DFT results

## Ca2ZnIrO6 [C2/m]
HSE06 results
electronic permittivity: 5.82
refractive index: 2.41
birefringence: 0.059
reflectance below the gap: 0.171
electronic polarisability: 17.1 Å³ per formula unit

## BaIrSbO6 [P312]
r2SCAN and HSE06 results
electronic permittivity: 4.16
ionic permittivity: 6.87
refractive index: 2.04
birefringence: 0.353
reflectance below the gap: 0.117
electronic polarisability: 17.2 Å³ per formula unit

## C9H7BrCuN3O2 [P-1]
HSE06 results
electronic permittivity: 3.34
refractive index: 1.83
birefringence: 0.463
reflectance below the gap: 0.085
electronic polarisability: 24.4 Å³ per formula unit

## In5S5Br [Pmn2_1]
HSE06 results
electronic permittivity: 7.06
refractive index: 2.66
birefringence: 0.083
reflectance below the gap: 0.205
electronic polarisability: 43.7 Å³ per formula unit

## BaZnSiO4 (barium zinc orthosilicate) [P6_3]
r2SCAN results
electronic permittivity: 3.01
refractive index: 1.74
birefringence: 0.015
reflectance below the gap: 0.072
electronic polarisability: 9.99 Å³ per formula unit
highest polar longitudinal frequency: 989 cm-1

## CaTa3ON5 [P1]
HSE06 results
electronic permittivity: 7.75
lowest optical vibration at Γ: 118 cm⁻¹
highest vibration at Γ, with the longitudinal shift: 945 cm⁻¹

## Ni4TiGeO8 [F-43m]
HSE06 results
electronic permittivity: 4.41
refractive index: 2.10
birefringence: 0.000
reflectance below the gap: 0.126
electronic polarisability: 18.1 Å³ per formula unit

## langasite-type CTGS
revPBE results
electronic permittivity: 3.46

## CaFeF5 [C2/c]
HSE06, on the structure from r2SCAN+U results
electronic permittivity: 2.18

## Sr3Mo2O9 [C2/c]
HSE06 results
electronic permittivity: 4.06
lowest optical vibration at Γ: 25 cm⁻¹
highest vibration at Γ, with the longitudinal shift: 916 cm⁻¹

## Li2UMo2O10 [P-1]
r2SCAN results
electronic permittivity: 3.38
ionic permittivity: 4.76
refractive index: 1.84
birefringence: 0.270
reflectance below the gap: 0.087
electronic polarisability: 24.1 Å³ per formula unit

## Mn(BH4)2 (manganese borohydride) [P-4n2]
r2SCAN and HSE06 results
electronic permittivity: 2.97
ionic permittivity: 1.97
refractive index: 1.72
birefringence: 0.029
reflectance below the gap: 0.071
electronic polarisability: 8.63 Å³ per formula unit

## KHoS2 [R-3m]
HSE06 results
electronic permittivity: 4.36
refractive index: 2.09
birefringence: 0.230
reflectance below the gap: 0.124
electronic polarisability: 12.7 Å³ per formula unit

## RbPrTe4 [P4/nbm]
r2SCAN and r2SCAN+rVV10 results
electronic permittivity: 8.45
ionic permittivity: 2.79
refractive index: 2.91
birefringence: 1.087
reflectance below the gap: 0.238
electronic polarisability: 37.4 Å³ per formula unit

## Sr2SnBiP [P21/m]
HSE06 results
electronic permittivity: 10.8
refractive index: 3.29
birefringence: 0.885
reflectance below the gap: 0.285
electronic polarisability: 31.0 Å³ per formula unit

## Li2VO(SO4)2 [I4cm]
r2SCAN+U and HSE06 results
electronic permittivity: 2.53
ionic permittivity: 2.72
refractive index: 1.59
birefringence: 0.038
reflectance below the gap: 0.052
electronic polarisability: 13.7 Å³ per formula unit